Na4Ag2BiAs in Amm2; r²SCAN; E_hull: 10 meV per atom; cohesive energy per atom: 2.31 eV atom⁻¹; calculated density: 4.90 g/cm³; heat of formation with spin-orbit effects included: -0.401 eV atom⁻¹
CoTeBr in R3m; r2SCAN+rVV10; E_hull: 114 meV per atom; cohesive energy per atom: 3.29 eV atom⁻¹; calculated density: 6.32 g/cm³; heat of formation with spin-orbit effects included: -0.291 eV atom⁻¹
LiZnCl3 in Cmc2_1; r2SCAN+rVV10; E_hull: 8 meV per atom; cohesive energy per atom: 3.15 eV atom⁻¹; calculated density: 2.79 g/cm³
CdZn3Se4 in Amm2; r2SCAN+rVV10; E_hull: 19 meV per atom; cohesive energy per atom: 2.93 eV atom⁻¹; calculated density: 5.43 g/cm³
Cs2PtBr3Cl in Amm2; r2SCAN+rVV10; E_hull: 66 meV per atom; cohesive energy per atom: 3.32 eV atom⁻¹; calculated density: 4.48 g/cm³; heat of formation with spin-orbit effects included: -1.385 eV atom⁻¹
LiSbBr6 in C2/m; r2SCAN+rVV10; E_hull: 36 meV per atom; cohesive energy per atom: 2.39 eV atom⁻¹; calculated density: 3.52 g/cm³; heat of formation with spin-orbit effects included: -0.728 eV atom⁻¹
C21H14ClFO2 in P-1; r2SCAN+rVV10; E_hull: 249 meV per atom; cohesive energy per atom: 5.31 eV atom⁻¹; calculated density: 1.47 g/cm³
YCmCl6 in C2; r2SCAN+rVV10; E_hull: 68 meV per atom; cohesive energy per atom: 4.64 eV atom⁻¹; calculated density: 3.69 g/cm³; net magnetisation: 7 μB per formula unit; heat of formation with spin-orbit effects included: -2.589 eV atom⁻¹
BaSr3Zr4O12 in Pm; r²SCAN; E_hull: 9 meV per atom; cohesive energy per atom: 6.80 eV atom⁻¹; calculated density: 5.62 g/cm³
Sr2NiTeO6 in I4/m; r2SCAN+U; E_hull: 0.0 meV per atom; calculated density: 6.12 g/cm³; heat of formation with spin-orbit effects included: -2.220 eV atom⁻¹; vs lab value: Sr2NiTeO6 (monoclinic distorted perovskite, C2/m): density 6.15 g/cm³ (X-ray density, X-ray diffraction)
Na2TlAsCl6 in R3; r2SCAN+rVV10; E_hull: 68 meV per atom; cohesive energy per atom: 2.96 eV atom⁻¹; calculated density: 3.37 g/cm³; heat of formation with spin-orbit effects included: -1.382 eV atom⁻¹
Ca5MoN5 in Pbcm; r²SCAN; E_hull: 9 meV per atom; cohesive energy per atom: 4.75 eV atom⁻¹; calculated density: 3.47 g/cm³
Cs4CoO4 in I-42m; r2SCAN+U+rVV10; E_hull: 116 meV per atom; calculated density: 4.15 g/cm³
Cd3SnCl8 in R-3m; r2SCAN+rVV10; E_hull: 37 meV per atom; cohesive energy per atom: 2.84 eV atom⁻¹; calculated density: 3.95 g/cm³; heat of formation with spin-orbit effects included: -1.335 eV atom⁻¹
plutonium(III) phosphate monazite; r2SCAN+U; E_hull: 0.0 meV per atom; calculated density: 7.59 g/cm³; vs lab value: density 7.55 g/cm³ (monoclinic)
C12H12N4S2 in P-1; r2SCAN+rVV10; E_hull: 189 meV per atom; cohesive energy per atom: 4.89 eV atom⁻¹; calculated density: 1.51 g/cm³